FeCuBa2O3S (P4/nmm, tetragonal), -2.4% (100) biaxial strain | mBEEF | magnetization M: 0.62 μB/atom
TlInB2O6 (R32, rhombohedral) | DFT (r2SCAN) | magnetization M: 0.00 μB/atom
Zn2WTi3 (P4/mmm, tetragonal) | DFT (r2SCAN) | magnetization M: 0.00 μB/atom
V8Cr (I4/mmm) | DFT (r2SCAN) | magnetization M: 0.00 μB/atom